Simulation summary

Crystal & Space group & Theory & Result & experiment \\
\hline
Y$_{7}$ScO$_{12}$ & No. 15 & r²SCAN+rVV10 & shear elastic modulus 67 GPa; modulus of elasticity 176 GPa & - \\
Cu2CoB2O6 & P21/c & r²SCAN+U & shear elastic modulus 47 GPa; modulus of elasticity 125 GPa & - \\
CuPtGaO4 & Imma & r2SCAN & shear elastic modulus 64.4 GPa; modulus of elasticity 172 GPa; Poisson's coefficient ν 0.33; density 8.43 g/cm3; bulk modulus (K) 173 GPa; Ranganathan–Ostoja-Starzewski anisotropy index 0.25 & - \\
ZrTi2PdO & Cmcm & r2SCAN & shear elastic modulus 74 GPa; modulus of elasticity 192 GPa & - \\
Rh$_{2}$Ge$_{3}$ & No. 12 & r2SCAN & shear elastic modulus 62.5 GPa; modulus of elasticity 163 GPa; Poisson's coefficient ν 0.31; density 8.70 g/cm3; bulk modulus (K) 134 GPa; Ranganathan–Ostoja-Starzewski anisotropy index 1.8 & - \\
CaInF5 & Immm & r2SCAN & shear elastic modulus 26.6 GPa; modulus of elasticity 71.2 GPa; Poisson's coefficient ν 0.34; density 3.55 g/cm3; bulk modulus (K) 70.0 GPa; Ranganathan–Ostoja-Starzewski anisotropy index 11 & - \\
Mn2FeGa & I4/mmm & r2SCAN & shear elastic modulus 52 GPa; modulus of elasticity 134 GPa & - \\
NbV7O8 & C2/m & r²SCAN+U & shear elastic modulus 104 GPa; modulus of elasticity 262 GPa & - \\
Y$_{3}$RuAg & No. 12 & r2SCAN & shear elastic modulus 19.3 GPa; modulus of elasticity 52.8 GPa; Poisson's coefficient ν 0.37; density 6.43 g/cm3; bulk modulus (K) 65.2 GPa; Ranganathan–Ostoja-Starzewski anisotropy index 2.2 & - \\
LaF$_{3}$ (lanthanum(III) fluoride) & No. 194 & r2SCAN & shear elastic modulus 35 GPa; modulus of elasticity 96 GPa & LaF3 (P-3c1): shear modulus 46 GPa, Young's modulus 120 GPa \\
Sc3Zr4Tc16Zn & P3m1 & r2SCAN & shear elastic modulus 45 GPa; modulus of elasticity 127 GPa & - \\
Mg$_{2}$In$_{8}$Ga & No. 123 & r2SCAN & shear elastic modulus 6.1 GPa; modulus of elasticity 17.6 GPa; Poisson's coefficient ν 0.43; density 6.36 g/cm3; bulk modulus (K) 44.5 GPa; Ranganathan–Ostoja-Starzewski anisotropy index 1.5 & - \\
ZrTcBN & No. 63 & r2SCAN & shear elastic modulus 147 GPa; modulus of elasticity 377 GPa & - \\
C$_{10}$H$_{16}$Cl$_{2}$N$_{4}$O$_{8}$ & No. 2 & r²SCAN+rVV10 & shear elastic modulus 7.2 GPa; modulus of elasticity 19.0 GPa; Poisson's coefficient ν 0.33; density 1.77 g/cm3; bulk modulus (K) 16.2 GPa; Ranganathan–Ostoja-Starzewski anisotropy index 4.4 & - \\
CuMg$_{14}$MnO$_{16}$ & No. 47 & r²SCAN+U & shear elastic modulus 113 GPa; modulus of elasticity 278 GPa; Poisson's coefficient ν 0.23; density 3.95 g/cm3; bulk modulus (K) 169 GPa; Ranganathan–Ostoja-Starzewski anisotropy index 0.42 & - \\
Sr3Sn5 & Cmcm & r2SCAN & shear elastic modulus 20.4 GPa; modulus of elasticity 51.5 GPa; Poisson's coefficient ν 0.26; density 5.60 g/cm3; bulk modulus (K) 35.7 GPa; Ranganathan–Ostoja-Starzewski anisotropy index 0.13 & - \\